crystal	symmetry	system	functional	remark	result
Tl3Ce2PaS6	C2/m	-	r²SCAN+rVV10	-	convex hull distance ΔE_hull 95 meV per atom; cohesion energy 4.96 eV atom⁻¹; density of states at the Fermi level 0.55 per eV per atom; unrenormalised electronic heat capacity coefficient 15.7 mJ/(mol K²); mass density 6.55 g cm⁻³; spin-orbit-corrected formation energy per atom -1.495 eV atom⁻¹
Zr2OsCo	R-3m	-1.5% biaxial strain in the (110) plane	PBEsol+DMFT	not the ground state	electronic heat capacity coefficient 17.288 mJ/(mol K²)
Ru3CoNi4	P4/mmm	-	PBEsol+DMFT	-	electronic heat capacity coefficient 60.344 mJ/(mol K²)
orthorhombic Mg3Ir4Sn	Pmmm, #47	-	r2SCAN meta-GGA	-	convex hull distance ΔE_hull 49 meV per atom; cohesion energy 4.98 eV atom⁻¹; density of states at the Fermi level 0.28 per eV per atom; unrenormalised electronic heat capacity coefficient 5.20 mJ/(mol K²); mass density 13.08 g cm⁻³; spin-orbit-corrected formation energy per atom -0.343 eV atom⁻¹
tetragonal LaPaN2Te	I4mm, #107	-	r2SCAN meta-GGA	-	heat capacity at constant volume (50 K) 36.0 J/(mol K); heat capacity at constant volume (100 K) 64.0 J/(mol K); heat capacity at constant volume (200 K) 93.0 J/(mol K); heat capacity at constant volume (298 K) 106.5 J/(mol K); heat capacity at constant volume (600 K) 119.5 J/(mol K); heat capacity at constant volume (1000 K) 122.5 J/(mol K)
rhombohedral BaNi2Ga	R-3m, #166	-	PBEsol+DMFT	-	electronic heat capacity coefficient 6.124 mJ/(mol K²)
orthorhombic Sr2AuZn	Amm2, #38	-	r2SCAN meta-GGA	-	convex hull distance ΔE_hull 4 meV per atom; cohesion energy 2.64 eV atom⁻¹; density of states at the Fermi level 0.63 per eV per atom; unrenormalised electronic heat capacity coefficient 5.92 mJ/(mol K²); mass density 5.99 g cm⁻³; spin-orbit-corrected formation energy per atom -0.530 eV atom⁻¹
tetragonal VNi6Zn	P4/mmm, #123	-	r2SCAN meta-GGA	-	convex hull distance ΔE_hull 0.0 meV per atom; cohesion energy 4.46 eV atom⁻¹; density of states at the Fermi level 0.60 per eV per atom; unrenormalised electronic heat capacity coefficient 11.28 mJ/(mol K²); mass density 8.94 g cm⁻³
orthorhombic TaGa3	Imm2, #44	-	r2SCAN meta-GGA	-	convex hull distance ΔE_hull 102 meV per atom; cohesion energy 4.22 eV atom⁻¹; density of states at the Fermi level 0.40 per eV per atom; unrenormalised electronic heat capacity coefficient 3.76 mJ/(mol K²); mass density 9.99 g cm⁻³; spin-orbit-corrected formation energy per atom -0.105 eV atom⁻¹
MoNi3	Pm-3n	-	PBEsol+DMFT	-	electronic heat capacity coefficient 3.336 mJ/(mol K²)
orthorhombic MgZnAl4	Cmc21, #36	-	r2SCAN meta-GGA	-	convex hull distance ΔE_hull 76 meV per atom; cohesion energy 2.89 eV atom⁻¹; density of states at the Fermi level 0.35 per eV per atom; unrenormalised electronic heat capacity coefficient 4.92 mJ/(mol K²); mass density 3.29 g cm⁻³
Zr4C3N	R-3m	-	r2SCAN meta-GGA	-	convex hull distance ΔE_hull 7 meV per atom; cohesion energy 7.58 eV atom⁻¹; density of states at the Fermi level 0.14 per eV per atom; unrenormalised electronic heat capacity coefficient 2.64 mJ/(mol K²); mass density 6.70 g cm⁻³